DFT results

[BEEF-vdW] CsYHgSe3 (space group Cmcm): volume of the conventional unit cell = 803.8 Å³, number of formula units Z = 4